Al2CuPd (Fm-3m) / PBEsol / lowest optical phonon at the zone centre (negative if imaginary): 119.5 cm⁻¹ / mean linear thermal expansion coefficient at 300 K: 14.66 10⁻⁶/K / mean Grüneisen parameter at 300 K: 2.373 / heat capacity at constant pressure at 300 K: 95.24 J/(mol K) / entropy at 298.15 K: 127.48 J/(mol K)
Co8Ir (I4/mmm) / PBEsol+DMFT / electronic heat capacity coefficient γ: 84.996 mJ/(mol K²)
Au2Pt (R-3m) / r2SCAN / energy above hull: 19 meV/atom / cohesive energy: 4.16 eV/atom / states at Fermi level: 0.40 per eV per atom / unenhanced Sommerfeld coefficient: 2.85 mJ/(mol K²) / density: 19.54 g/cm³ / formation energy with spin-orbit coupling: 0.014 eV/atom
Sn2NbS2Se4 (P3m1) / PBEsol+DMFT / electronic heat capacity coefficient γ: 12.429 mJ/(mol K²)
Mg4Rh2PtAu (R-3m) / PBEsol+DMFT / electronic heat capacity coefficient γ: 2.944 mJ/(mol K²)
GaCo5Y12 (Immm) / r2SCAN / energy above hull: 8 meV/atom / cohesive energy: 4.37 eV/atom / states at Fermi level: 0.63 per eV per atom / unenhanced Sommerfeld coefficient: 26.6 mJ/(mol K²) / density: 5.40 g/cm³
SnGaNiCoGe (P3m1) / r²SCAN, harmonic / ratio of the lowest phonon gap's upper edge to its lower (1 if there is no gap) by r2SCAN: 1 / zero-point energy by r2SCAN: 28.8 meV per atom / vibrational entropy at 298 K by r2SCAN: 175.0 J/(mol K)
Cu2RhSe4 (P2/m), (001) surface, 5.7 Å film / PBEsol+DMFT / electronic heat capacity coefficient γ: 9.366 mJ/(mol K²)